Computed values

We ran DFT (r2SCAN) on LiMo₃O₂N₂ in P2₁/m, monoclinic and found that its total spin moment is 0.00 μB per formula unit.
We ran r²SCAN+D3 on Ti₂PTe₂ in R-3m, rhombohedral and found that its total spin moment is 0.00 μB per formula unit.
We ran hybrid DFT (HSE06) on YbFe₂Ge₂ in I4/mmm, tetragonal (remark: doubtful: the result may owe much to the strain of another method's geometry) and found that its total spin moment is 4.83 μB per formula unit.
We ran DFT (r2SCAN) on CoHg3O4 in Cm and found that its total spin moment is 0.00 μB per formula unit.
We ran r²SCAN+SOC on CuF3 in C2/m (remark: other calculations of this phase find no net moment) and found that its total spin moment is 2.00 μB per formula unit.
We ran DFT-PBEsol on MnFe₅CoGe in Pm, monoclinic (remark: another spin order may be lower) and found that its total spin moment is 14.09 μB per formula unit.
We ran r²SCAN+rVV10 on Rb₂LiNbSe₄ in Fddd, orthorhombic and found that its total spin moment is 0.00 μB per formula unit.
When K₁₂BaY₁₃SbS₂₅ in P1, triclinic is calculated with DFT (r2SCAN), the total spin moment is 0.00 μB per formula unit.
When Ba₂MgCl₆ in I4/mmm, tetragonal is calculated with r²SCAN+rVV10, the total spin moment is 0.00 μB per formula unit.
We ran DFT (r2SCAN) on ZrIn₃ in I4/mmm, tetragonal and found that its total spin moment is 0.00 μB per formula unit.
When BaMgS2 in Cmcm is calculated with r²SCAN+rVV10, the total spin moment is 0.00 μB per formula unit.
We ran DFT (r2SCAN) on La2AlCr2N5 in Cmmm and found that its total spin moment is 0.00 μB per formula unit.
We ran DFT (r2SCAN) on Rh₄Ir in P-3m1, trigonal and found that its total spin moment is 0.00 μB per formula unit.
We ran r²SCAN+rVV10 on CaPbTi₂O₆ in Pmc2₁, orthorhombic and found that its total spin moment is 0.00 μB per formula unit.
We ran LDA+SOC on YMn₂B₂ in I4/mmm, tetragonal (remark: other calculations of this phase find no net moment) and found that its total spin moment is 1.43 μB per formula unit.
When WMoI2Br4 in C2/m is calculated with r²SCAN+U, the total spin moment is 0.00 μB per formula unit.